Fe12Ge3As2 (R32)
functional: DFT-r2SCAN
energy above hull (E_hull): 86 meV per atom
atomization energy per atom: 4.31 eV atom⁻¹
density of states at the Fermi energy: 0.61 per eV per atom
bare electronic specific heat coefficient γ: 24.3 mJ/(mol K²)
density: 7.80 g/cm³

hafnium titanium antimonide Hf3Ti2Sb3 (P63/mcm)
functional: DFT-r2SCAN
energy above hull (E_hull): 29 meV per atom
atomization energy per atom: 5.08 eV atom⁻¹
density of states at the Fermi energy: 0.80 per eV per atom
bare electronic specific heat coefficient γ: 15.12 mJ/(mol K²)
density: 10.25 g/cm³
formation energy per atom including spin-orbit coupling: -0.572 eV atom⁻¹

Co-Cu-Al compound CoCuAl (I4mm)
functional: PBEsol+DMFT
linear specific heat coefficient γ: 4.083 mJ/(mol K²)

calcium indium oxide Ca3In2O6 (Pbam), temperature: 300
functional: self-consistent phonons (a learned potential corrected by r2SCAN, on DFT's structure as the potential relaxed it when warm)
SCPH vibrational entropy S_vib at room temperature (r2SCAN-corrected potential): 232 J/(mol K)
onset temperature of phonon stability (SCPH, ML potential corrected to r²SCAN): 20 K
σ^A (300 K, SCPH, r2SCAN-corrected MLIP, no zero-point motion): 0.24

TaMo2CN2 (Cm)
functional: PBEsol+DMFT
linear specific heat coefficient γ: 5.088 mJ/(mol K²)

Y-Zr-Nb-Zn compound Y4ZrNbZn6 (C2/m)
functional: PBEsol+DMFT
linear specific heat coefficient γ: 26.63 mJ/(mol K²)

Au-Zn-Al compound Au4ZnAl2 (Pbam)
functional: DFT-r2SCAN
energy above hull (E_hull): 49 meV per atom
atomization energy per atom: 3.47 eV atom⁻¹
density of states at the Fermi energy: 0.24 per eV per atom
bare electronic specific heat coefficient γ: 3.99 mJ/(mol K²)
density: 12.13 g/cm³
formation energy per atom including spin-orbit coupling: -0.297 eV atom⁻¹

V-Pt-Pd compound V2Pt3Pd (Pmm2)
functional: PBEsol+DMFT
linear specific heat coefficient γ: 13.284 mJ/(mol K²)

Cr3Si-type Mo3Sn
functional: PET-OMAD-S (machine-learned potential)
coefficient of linear expansion at room temperature averaged over the three principal axes: 6.685 10⁻⁶/K
overall Grueneisen parameter (T = 300 K): 1.881
constant-pressure heat capacity (Cp) at room temperature: 94.12 J/(mol K)
entropy at 298.15 K: 119.04 J/(mol K)

thallium copper protactinium telluride TlCuPaTe4 (P21/m)
functional: r2SCAN+rVV10
energy above hull (E_hull): 0.0 meV per atom
atomization energy per atom: 3.95 eV atom⁻¹
density of states at the Fermi energy: 0.19 per eV per atom
bare electronic specific heat coefficient γ: 3.08 mJ/(mol K²)
density: 8.05 g/cm³
formation energy per atom including spin-orbit coupling: -0.602 eV atom⁻¹

Cu5AsSe6 (C2/m)
functional: DFT-r2SCAN
energy above hull (E_hull): 107 meV per atom
atomization energy per atom: 3.22 eV atom⁻¹
density of states at the Fermi energy: 0.45 per eV per atom
bare electronic specific heat coefficient γ: 12.7 mJ/(mol K²)
density: 6.69 g/cm³

La3MgPt2AuIn2 (Amm2)
functional: DFT-r2SCAN
energy above hull (E_hull): 0.0 meV per atom
atomization energy per atom: 4.66 eV atom⁻¹
density of states at the Fermi energy: 0.72 per eV per atom
bare electronic specific heat coefficient γ: 15.30 mJ/(mol K²)
density: 9.55 g/cm³
formation energy per atom including spin-orbit coupling: -0.976 eV atom⁻¹

palladium copper antimonide Pd5Cu2Sb (I4/mmm), (100) slab, 4.0 Å film
functional: PBEsol+DMFT
linear specific heat coefficient γ: 12.288 mJ/(mol K²)

V-Co-Sn compound V12CoSn3 (Pmmm)
functional: DFT-r2SCAN
energy above hull (E_hull): 63 meV per atom
atomization energy per atom: 4.50 eV atom⁻¹
density of states at the Fermi energy: 1.02 per eV per atom
bare electronic specific heat coefficient γ: 38.2 mJ/(mol K²)
density: 7.27 g/cm³
formation energy per atom including spin-orbit coupling: -0.088 eV atom⁻¹

cobalt silver platinum antimonide Co3AgPt2Sb6 (R-3)
functional: PBEsol+DMFT
linear specific heat coefficient γ: 23.68 mJ/(mol K²)

Mn-Cr-Al compound Mn2CrAl (Fm-3m)
functional: DFT-r2SCAN
energy above hull (E_hull): 0.0 meV per atom
atomization energy per atom: 3.56 eV atom⁻¹
density of states at the Fermi energy: 0.70 per eV per atom
bare electronic specific heat coefficient γ: 6.64 mJ/(mol K²)
density: 5.42 g/cm³